Calculated properties

Compound & Symmetry & Functional & Remark & Result \\
\hline
CsGeI2Br & Pmmm, orthorhombic & r2SCAN & - & unit cell volume 197.0 Å³; number of formula units Z 1; volume per atom 39.40 Å³ \\
ScIn2YN4 & R3m, rhombohedral & LDA & - & unit cell volume (hexagonal axes, 24 atoms) 298.6 Å³ \\
Mn3Pt & P63/mmc, hexagonal & MACE-MPA-0 (machine-learned potential) & - & unit cell volume 108.4 Å³; number of formula units Z 2 \\
CuAlSn & F-43m, cubic & r2SCAN & - & unit cell volume 222.5 Å³; number of formula units Z 4 \\
YScInN3 & P3m1, trigonal & PET-OMat-S (machine-learned potential) & - & unit cell volume 78.44 Å³; number of formula units Z 1; volume per atom 13.07 Å³ \\
Zr2MoSi4As2 & I4/mmm & r2SCAN & - & cell volume 310.5 Å³; number of atoms in the cell 18 \\
AgZr2 & Cmcm, orthorhombic & EAM (force field) & doubtful: it relaxed to a cell whose proportions differ from the given one's by over 8% & unit cell volume 256.7 Å³; number of atoms in the cell 12 \\
NaLiBe2As2 & P-3m1 & r2SCAN & - & unit cell volume (6 atoms) 103.2 Å³ \\
NaCl-type ScBi & - & PBEsol & - & volume of the unit cell 209.1 Å³; number of formula units Z 4 \\
YOs2Ga3 & Cmmm, orthorhombic & r2SCAN & - & volume of the unit cell 204.5 Å³; number of formula units Z 2; volume per atom 17.04 Å³ \\
GaAl2As3 & C2221 & PET-OMat-S (machine-learned potential) & - & unit cell volume 567.2 Å³; number of atoms in the cell 24 \\
BaAg3In2 & P6/mmm, hexagonal & r2SCAN & - & unit cell volume 148.8 Å³; number of atoms in the cell 6; volume per atom 24.80 Å³ \\
Co2WAl & P4/mmm, tetragonal & PBEsol & - & volume of the conventional unit cell (4 atoms) 47.62 Å³ \\
RuPdGa2 & P4/mmm, tetragonal & MS1 & - & volume of the conventional unit cell 54.85 Å³; number of formula units Z 1; volume per atom 13.71 Å³ \\
RhGe & Pnma, orthorhombic & HSEsol & - & volume of the unit cell 115.8 Å³; number of formula units Z 4; volume per atom 14.47 Å³ \\
Ti3RuPd4 & P4/mmm, tetragonal & MACE-MPA-0 (machine-learned potential) & - & unit-cell volume 123.0 Å³; number of formula units Z 1 \\
RhNi2Zn3 & P4/mmm & PBEsol & - & unit cell volume (6 atoms) 72.22 Å³ \\
Na2InSn & F-43m, cubic & SevenNet-l3i5 (machine-learned potential) & - & unit cell volume (Z = 4) 436.2 Å³; volume per atom 27.26 Å³ \\
IrTe & R-3m, rhombohedral & r2SCAN+D4 & - & unit cell volume (hexagonal axes, 12 atoms) 268.9 Å³ \\
BaSnI4 & P2/c, monoclinic & HSE06 & - & cell volume 542.8 Å³; number of atoms in the cell 12; volume per atom 45.23 Å³ \\
InB3P2Sb2 & P-4m2, tetragonal & HSE06 & - & conventional cell volume (Z = 1) 142.9 Å³ \\
ZrTi2 & P6/mmm & r2SCAN & - & volume of the unit cell (Z = 1) 58.89 Å³ \\
HfMoSe2Te2 & P-3m1, trigonal & r2SCAN+rVV10 & - & volume of the unit cell (6 atoms) 151.5 Å³ \\
HfSeHI & R3m, rhombohedral & HSE06+D3 & - & volume of the conventional unit cell (hexagonal axes) 244.2 Å³; number of atoms in the cell 12 \\
AuCu5Sn6 & P-31m & r2SCAN & - & unit cell volume 232.2 Å³; number of formula units Z 1 \\
La4SnSbSe2 & P2/m & r2SCAN+rVV10 & - & cell volume 254.1 Å³; number of atoms in the cell 8 \\
Ag2Th2N2TeSe & P4mm & r2SCAN & - & conventional cell volume 168.6 Å³; number of formula units Z 1 \\
C15 YFe2 & Fd-3m & r2SCAN & - & cell volume 398.9 Å³; number of atoms in the cell 24; volume per atom 16.62 Å³ \\
K3Pt4Cd4 & I-43m & r2SCAN & - & unit cell volume (Z = 2) 569.6 Å³ \\
Au4InBi & R3, rhombohedral & PBEsol & - & conventional cell volume (hexagonal axes) 366.1 Å³; number of atoms in the cell 18; volume per atom 20.34 Å³ \\
akimotoite (MgSiO3) & R-3 & PBE & - & unit-cell volume (hexagonal axes) 270.9 Å³; number of atoms in the cell 30 \\
Sr2RhO2S2 & Imm2, orthorhombic & MACE-MPA-0 (machine-learned potential) & doubtful: it relaxed to a cell whose proportions differ from the given one's by over 8% & volume of the unit cell (Z = 2) 272.4 Å³ \\